When Sr$_{2}$InSnSe$_{5}$ in No. 36 is calculated with r2SCAN+rVV10, the electron occupation of the 4p subshell per selenium atom is 4.9 and the normalized first moment of the occupied Se 4p projected density of states about E$_{F}$ is -2.68 eV.
When an InAlSb (In content 81.25%)/InGaSb (In content 81.25%) heterostructure on a (001) InSb substrate is calculated with HSE06+SOC (remark: a layer has next to no gap), the conduction band offset E$_{c}$(second layer) − E$_{c}$(first layer) is -0.246 eV, the valence band offset E$_{v}$(first layer) − E$_{v}$(second layer) is -0.097 eV, the calculated band gap of the first layer is 0.309 eV and the calculated band gap of the second layer is -0.034 eV.
When Ag$_{3}$PbCl$_{8}$ in No. 8 is calculated with r2SCAN+rVV10, the Ag 4d contribution to N(E$_{F}$) in states per eV per Ag atom is 0.49, the Pb 6s contribution to N(E$_{F}$) in states per eV per Pb atom is 0.043, the Pb 6p contribution to N(E$_{F}$) in states per eV per Pb atom is 0.029 and the Cl 3p contribution to N(E$_{F}$) in states per eV per Cl atom is 0.36.
When Ti$_{2}$ZrS$_{2}$Se$_{4}$ in No. 156 is calculated with DFT-LDA (remark: doubtful: it includes the strain energy of another functional's geometry), the enthalpy of formation is -1.2 eV/atom.